ordered W0.5Mo0.5Se2 (space group P-6m2), Re_W defect, in the growth that favours it most
functional: r2SCAN+rVV10 with HSE06 band edges
formation energy (EF = Eg/2): 0.63 eV

Po4RbSb2 (space group P-1), V_Rb defect, in the growth that favours it most
functional: r2SCAN+rVV10 with HSE06 band edges
formation energy (EF = Eg/2): 0.42 eV

BaO6Te2 (space group Cmcm), S_O defect, site 4c at 0 0.73 0.25, in the growth that favours it most
functional: r2SCAN with HSE06 band edges
remark: further charges may be stable
formation energy (EF = Eg/2): 4.91 eV

Rb2AgAs3Se6 (space group P21/c), N on Se's site, site 4e at 0.22 0.11 0.92, in the growth that favours it most
functional: r2SCAN+rVV10 with HSE06 band edges
remark: further charges may be stable
formation energy (EF = Eg/2): 2.30 eV

arsenopyrite-type RhSb2, As_Sb defect, site 4e at 0.16 0.14 0.83, in the growth that favours it most
functional: r2SCAN with HSE06 band edges
formation energy (EF = Eg/2): 0.21 eV

2H-WSe2 (space group P63/mmc), Se on W's site, in the growth that favours it most
functional: r2SCAN+rVV10 with HSE06 band edges
formation energy (EF = Eg/2): 3.06 eV

Mg3Si6P8 (space group P4332), Ge on P's site, site 8c at 0.35 0.35 0.35, in the growth that favours it most
functional: r2SCAN with HSE06 band edges
formation energy (EF = Eg/2): 0.91 eV

ordered CdSe0.2S0.8 (space group R3m), S_i defect, in the growth that favours it most
functional: r2SCAN+rVV10 with HSE06 band edges
formation energy (EF = Eg/2): 1.58 eV

AlSbTeZn (space group R3m), F_Te defect, in the growth that favours it most
functional: r2SCAN+rVV10 with HSE06 band edges
formation energy (EF = Eg/2): 2.55 eV

MgCd4Te5 (space group I-4m2), Cd on Mg's site, in the growth that favours it most
functional: r2SCAN+rVV10 with HSE06 band edges
formation energy (EF = Eg/2): 0.00 eV

Bi3Ca5F (space group I4/mcm), V_Ca defect, site 16l at 0.15 0.65 0.14, in the growth that favours it most
functional: r2SCAN+rVV10 with HSE06 band edges
remark: further charges may be stable
formation energy (EF = Eg/2): 0.60 eV

wurtzite ZnO (space group P63mc), As on O's site, in the growth that favours it most
functional: r2SCAN with HSE06 band edges
remark: further charges may be stable
formation energy (EF = Eg/2): 2.67 eV

As6Ca8Sr (space group R-3), V_As defect, in the growth that favours it most
functional: r2SCAN+rVV10 with HSE06 band edges
remark: further charges may be stable
formation energy (EF = Eg/2): 0.95 eV

Aurivillius-phase Bi2O9SrTa2 (space group Cmc21), Bi_Ta defect, in the growth that favours it most
functional: r2SCAN with HSE06 band edges
formation energy (EF = Eg/2): 1.12 eV

ordered Mg0.5Zn0.5Se (space group Pmc21), V_Zn defect, in the growth that favours it most
functional: r2SCAN+rVV10 with HSE06 band edges
formation energy (EF = Eg/2): 1.49 eV

CuHg2InS4 (space group Pmn21), Li_Hg defect, in the growth that favours it most
functional: r2SCAN with HSE06 band edges
formation energy (EF = Eg/2): 0.44 eV

CaMg2Bi2 (space group P-3m1), Fe on Mg's site, in the growth that favours it most
functional: r2SCAN+rVV10 with HSE06 band edges
formation energy (EF = Eg/2): 1.35 eV

YSc3O6 (space group P21/m), Zr on Sc's site, site 2e at 0.68 0.25 0.01, in the growth that favours it most
functional: r2SCAN with HSE06 band edges
formation energy (EF = Eg/2): -1.96 eV

B6F2Li2O9 (space group Cc), H_i defect, in the growth that favours it most
functional: r2SCAN with HSE06 band edges
formation energy (EF = Eg/2): 1.85 eV

Bi2O10STe2 (space group C2/c), F_O defect, site 8f at 0.2 0.27 0.62, in the growth that favours it most
functional: r2SCAN with HSE06 band edges
remark: further charges may be stable
formation energy (EF = Eg/2): 0.55 eV

CaGe(BO3)2 (space group R-3), Be on B's site, in the growth that favours it most
functional: r2SCAN with HSE06 band edges
remark: further charges may be stable
formation energy (EF = Eg/2): 0.98 eV

CuAu-I ordered In0.5Ga0.5As, Ga_In defect, in the growth that favours it most
functional: r2SCAN+rVV10 with HSE06 band edges
formation energy (EF = Eg/2): -0.01 eV

Cl3I2Ta (space group P-1), I_Cl defect, site 2i at 0.1 0.78 0.61, in equilibrium with the phases into which the crystal would decompose
functional: r2SCAN+rVV10 with HSE06 band edges
formation energy (EF = Eg/2): 0.02 eV

Cu6SnWSe8 (space group F-43m), N on Se's site, site 16e at 0.88 0.88 0.88, in the growth that favours it most
functional: r2SCAN with HSE06 band edges
formation energy (EF = Eg/2): 2.02 eV